Computed values

Formula	Space group	Functional	Remark	Result
Zn₂SrF₆	#12	vdW-DF-cx	-	cell volume V (18 atoms) 264.7 Å³
Ga₂SbSe	#166	PET-OMat-S (machine-learned potential)	-	cell volume V (hexagonal axes, Z = 3) 274.8 Å³
HfNbMn2	I4/mmm	r2SCAN	-	cell volume V (8 atoms) 136.2 Å³
Hf8Fe2Pt	C2/m	r2SCAN	-	cell volume V (Z = 2) 427.0 Å³; volume per atom 19.41 Å³
Nb₈Gd₇LaO₃₂	#5	r2SCAN	-	cell volume V (Z = 2) 1234 Å³
Li2MoO4·H2O	P21	PBEsol	-	cell volume V 243.6 Å³; number of atoms in the cell 20
SnCu₂BeS₄	#5	PBEsol	doubtful: it relaxed to a cell whose proportions differ from the given one's by over 8%	cell volume V 289.3 Å³; number of atoms in the cell 16
strontium tin oxide	#12	PBEsol	-	cell volume V (Z = 4) 299.8 Å³; volume per atom 14.99 Å³